Calculated properties

Crystal & Method & Remark & Result \\
\hline
bismuth(0001) coating on calcium fluoride (111) & r2SCAN+rVV10 & this method failed a lab check: a work of adhesion's change between two substrates & reversible work per unit area to separate the interface into two free surfaces 0.200 J m-2; metal–substrate work of adhesion W_a (not exceeding 2σ_metal) 0.204 J m-2; contact angle θ 110 deg \\
film of cubic lithium iodide (100) on tetragonal zinc indium telluride (100) & r2SCAN+rVV10 & - & work per unit area to separate the interface into two free surfaces 0.177 J m-2; shortest film–substrate distance 3.01 Å; interfacial dipole energy 0.0323 eV \\
Pm-3m Ti3InN(100) on Fm-3m Al(100) & r2SCAN+rVV10 & - & work per unit area to separate the interface into two free surfaces 2.49 J m-2; shortest film–substrate distance 2.09 Å; ΔΦ (Ti3InN relative to Al) -0.678 eV \\
film of cubic thorium dioxide (111) on monoclinic yttrium disilicate (110) & r2SCAN+rVV10 & - & work per unit area to separate the interface into two free surfaces 1.28 J m-2; shortest film–substrate distance 2.21 Å; interfacial dipole energy -0.05 eV \\
Cu(111) on Sn-ended SrSnO3(010) (orthorhombic perovskite structure) & r2SCAN+rVV10 & this method failed a lab check: a work of adhesion's change between two substrates & reversible work per unit area to separate the interface into two free surfaces 1.66 J m-2; metal–substrate work of adhesion W_a (not exceeding 2σ_metal) 1.66 J m-2; contact angle θ 96 deg \\
Ir(111) on MoN(0001) (δ-MoN structure) & r2SCAN+rVV10 & this method failed its lab check & reversible work per unit area to separate the interface into two free surfaces 3.28 J m-2; metal–substrate work of adhesion W_a (not exceeding 2σ_metal) 3.28 J m-2; contact angle θ 83 deg \\
P6322 Ni3N(0001) on P6/mmm NbAu2(10-10) & r2SCAN+rVV10 & - & work per unit area to separate the interface into two free surfaces 4.71 J m-2; shortest film–substrate distance 2.42 Å; ΔΦ (Ni3N relative to NbAu2) 1.10 eV \\
film of cubic AuZn(100) on cubic cadmium sulfide (110) & r2SCAN+rVV10 & this method failed a lab check: work of separation & work per unit area to separate the interface into two free surfaces 1.02 J m-2 \\
Ru(0001) on ZrN(001) (rock salt structure) & r2SCAN+rVV10 & - & reversible work per unit area to separate the interface into two free surfaces 3.41 J m-2; metal–substrate work of adhesion W_a (not exceeding 2σ_metal) 3.41 J m-2; contact angle θ 87 deg; interfacial distance 2.37 Å \\
P63/mmc Mg(0001) on P6/mmm NbAu2(10-10) & r2SCAN+rVV10 & - & work per unit area to separate the interface into two free surfaces 3.01 J m-2; shortest film–substrate distance 2.66 Å; ΔΦ (Mg relative to NbAu2) -1.55 eV \\
film of orthorhombic nickel ferrite (100) [spinel (110)] on cubic LiAlSi(110) & r2SCAN+rVV10 & - & work per unit area to separate the interface into two free surfaces 2.31 J m-2; shortest film–substrate distance 1.79 Å; interfacial dipole energy 1.35 eV \\
Pmn21 WTe2(001) on Pnma Cr3C(001) & r2SCAN+rVV10 & - & work per unit area to separate the interface into two free surfaces 1.74 J m-2; shortest film–substrate distance 2.53 Å; ΔΦ (WTe2 relative to Cr3C) 0.15 eV \\
P-4m2 CdZnTe2(100) [zincblende (110)] on P63/mmc BN(0001) & r2SCAN+rVV10 & - & work per unit area to separate the interface into two free surfaces 0.225 J m-2; shortest film–substrate distance 3.54 Å; interfacial dipole energy 0.234 eV \\
Pnma Ru2Si(001) on P4mm PbTiO3(100) & r2SCAN+rVV10 & this method failed a lab check: work of separation & work per unit area to separate the interface into two free surfaces 1.51 J m-2 \\
I-42d ZnSnAs2(101) on I-42d AgGaSe2(101) & r2SCAN+rVV10 & - & reversible work per unit area to separate the interface into two free surfaces 0.94 J m-2; shortest cross-interface distance d_min 2.43 Å \\
film of cubic aluminum phosphide (110) on tetragonal copper gallium sulfide (110), lattice match 4 & r2SCAN+rVV10 & - & reversible work per unit area to separate the interface into two free surfaces 0.69 J m-2; shortest cross-interface distance d_min 2.19 Å; dipole at the interface -0.05 eV \\